Computed values

lanthanum yttrium oxide (P3m1, #156)
functional: MACE-MPA-0 (machine-learned potential)
cell volume V: 76.42 Å³
number of formula units Z: 1

LaCrO₄Cl (P2₁/c, #14)
functional: r2SCAN+U
cell volume V (Z = 4): 472.4 Å³